Crystal & Space group & Functional & Result \\
\hline
tetragonal Ag$_2$La$_4$O & No. 139 & WC & unit cell volume (14 atoms) 372.9 Å³ \\
monoclinic Hf$_2$Cu$_4$Se$_5$S & No. 6 & PBEsol & unit cell volume 241.8 Å³; number of formula units Z 1; volume per atom 20.15 Å³ \\
tetragonal Pt$_5$Pd$_4$Mn$_4$ & No. 87 & PET-OMat-S (machine-learned potential) & unit cell volume (Z = 2) 393.4 Å³ \\
tetragonal HfTiO$_4$ (hafnium titanate) & No. 113 & SevenNet-0 (machine-learned potential) & unit cell volume (12 atoms) 140.5 Å³ \\
TiTa2Sb & P42/mmc & r2SCAN & unit cell volume 144.7 Å³; number of atoms in the cell 8 \\
rhombohedral GaAl$_4$P$_4$Bi & No. 160 & r2SCAN & unit cell volume (hexagonal axes) 673.1 Å³; number of atoms in the cell 30; volume per atom 22.44 Å³ \\
orthorhombic Mo$_4$Cr$_2$O$_9$ & No. 60 & r2SCAN+U & unit cell volume 654.0 Å³; number of formula units Z 4 \\
cubic B$_4$PN$_3$ & No. 215 & PBEsol & unit cell volume (Z = 1) 58.20 Å³ \\